DFT results

Calculations on monoclinic Sr3Rh3P (strontium rhodium phosphide) (C2/m, no. 12) with r2SCAN meta-GGA yield an interband contribution to ε_2 at 0.5 eV of 39, an interband contribution to ε_2 at 0.75 eV of 22, an interband contribution to ε_2 at 1 eV of 19, an interband contribution to ε_2 at 1.25 eV of 15, an interband contribution to ε_2 at 1.5 eV of 14 and an interband contribution to ε_2 at 2 eV of 15. With r2SCAN meta-GGA, we obtain for PuNiAs (P63/mmc) a ρλ along the worst axis of 58.2 ×10⁻¹⁶ Ω m² and a current spin polarization of 46 %. Calculations on zinc on the manganese site in AlB2-type MnB2 (P6/mmm, no. 191) (sublattice concentration 1/8) with r2SCAN meta-GGA yield an average DOS within approximately ±0.4 eV of the Fermi level of 0.169 states/eV per atom, a spin polarization near the Fermi level of -4.87 %, a net spin magnetisation per cell of 4.539 μ_B and a highest spin moment of any atom of 3.338 μ_B. With r2SCAN meta-GGA, we obtain for VH2 (I4/mmm) a real part of the relative permittivity at 633 nm of 5.0 and an ε_2 at 633 nm of 22. With HSE06 hybrid DFT, we obtain for a (1 0 1)-oriented surface of stannite-type Cu2HgGeS4 (outermost layer a half-occupied layer of Hg, subsurface S, from the bulk band edges) a surface ionization potential (IP) of 5.53 eV. With r2SCAN+rVV10 with HSE06 band edges, we obtain for vanadium on the germanium site in orthorhombic GeSe2 (Fdd2, no. 43) (16b position, fractional coordinates 0.12, 0.14, -0.02, optimal growth conditions for forming the defect) a defect formation energy at the valence band maximum (q = +1) of 0.43 eV, a defect formation energy at the valence band maximum (q = 0) of 0.99 eV and a defect formation energy at the valence band maximum (q = -1) of 2.59 eV. Calculations on rhombohedral Mg-Ag-Zn compound Mg4Ag3Zn (R-3m, no. 166) with r2SCAN meta-GGA yield a 4d-projected local density of states at the Fermi level per eV per silver atom of 0.024 and a 3d-projected local density of states at the Fermi level per eV per zinc atom of 0.003. Calculations on hexagonal Mg-Pd-Ga-Al compound Mg4Pd2GaAl (P-6, no. 174) with HSE06 hybrid DFT yield a theoretical band gap E_g of 0.00 eV.